Calculated properties

According to r²SCAN+rVV10, CuAuSn2Se4 in Fmm2 has a mean interband ε2 from 800 to 2500 nm of 18.

At the r2SCAN level, Lu$_2$Ni$_3$Si$_5$ in Ibam shows a mean interband ε2 from 800 to 2500 nm of 36.

According to r2SCAN, ReGa$_3$ in P4$_2$/mnm has a mean interband ε2 from 800 to 2500 nm of 9.8.

At the r2SCAN level, LaPtAl$_2$Ge in I4mm shows a mean interband ε2 from 800 to 2500 nm of 29.

According to r2SCAN, Hf$_4$Zn$_2$Al$_5$ in P2/m has a mean interband ε2 from 800 to 2500 nm of 40.

According to r2SCAN, Zr9Mo4P in P63/mmc has a mean interband ε2 from 800 to 2500 nm of 51.

At the r2SCAN level, Hf$_2$TiC$_3$ in Pnma shows a mean interband ε2 from 800 to 2500 nm of 25.

According to r2SCAN, Fe$_2$IrSi in Immm has a mean interband ε2 from 800 to 2500 nm of 20.

At the r2SCAN level, Ti$_5$GaAl$_4$ in P4/mmm shows a mean interband ε2 from 800 to 2500 nm of 25.

At the r2SCAN level, AcNiSi$_3$ in I4mm shows a mean interband ε2 from 800 to 2500 nm of 28.

According to r2SCAN, La$_2$PdGe in P2$_1$/m has a mean interband ε2 from 800 to 2500 nm of 28.

According to r2SCAN, Zr$_5$TaRu$_6$ in Immm has a mean interband ε2 from 800 to 2500 nm of 32.

According to r2SCAN, AgNiSe$_2$ in P6$_3$/mmc has a mean interband ε2 from 800 to 2500 nm of 15.

According to r2SCAN, MnAu$_2$ in I4/mmm has a mean interband ε2 from 800 to 2500 nm of 13.

At the r2SCAN level, ScPdAgAu in I-4m2 shows a mean interband ε2 from 800 to 2500 nm of 24.

At the r2SCAN level, LaIr in Cmcm shows a mean interband ε2 from 800 to 2500 nm of 41.

According to r2SCAN, Y$_2$Ru$_3$Si$_5$ in Ibam has a mean interband ε2 from 800 to 2500 nm of 24.

According to r2SCAN, Ba$_2$Pt$_2$Au in Immm has a mean interband ε2 from 800 to 2500 nm of 18.

At the r2SCAN level, Y$_2$Pt$_4$P$_3$ in I-4m2 shows a mean interband ε2 from 800 to 2500 nm of 22.

According to r2SCAN, URuH$_5$ in Immm has a mean interband ε2 from 800 to 2500 nm of 5.8.

According to r²SCAN+rVV10, La$_4$NTeSe$_2$ in Cmcm has a mean interband ε2 from 800 to 2500 nm of 18.

According to r²SCAN+rVV10, La$_4$SnTe$_2$S in Imma has a mean interband ε2 from 800 to 2500 nm of 8.4.

At the r2SCAN level, VCoB in Cmcm shows a mean interband ε2 from 800 to 2500 nm of 34.

At the r2SCAN level, Sc$_6$RhSb$_2$ in P-62m shows a mean interband ε2 from 800 to 2500 nm of 32.

According to r2SCAN, Zr$_2$SiP$_3$ in P-4m2 has a mean interband ε2 from 800 to 2500 nm of 19.

At the r2SCAN level, Hf$_3$Co$_2$Cu in Cmmm shows a mean interband ε2 from 800 to 2500 nm of 27.

At the r2SCAN level, V$_4$Ru$_5$Ga in P4/mmm shows a mean interband ε2 from 800 to 2500 nm of 39.

According to r2SCAN, PtCuAgAu in P4mm has a mean interband ε2 from 800 to 2500 nm of 33.

According to r2SCAN, Y$_2$Ir$_4$SnGe$_3$ in P-4m2 has a mean interband ε2 from 800 to 2500 nm of 32.

According to r2SCAN, ZrCuGeP in P4/nmm has a mean interband ε2 from 800 to 2500 nm of 31.

According to r2SCAN, MgPd5Ag2 in I4/mmm has a mean interband ε2 from 800 to 2500 nm of 43.

At the r2SCAN level, V$_5$Cr$_4$Au in P4/mmm shows a mean interband ε2 from 800 to 2500 nm of 38.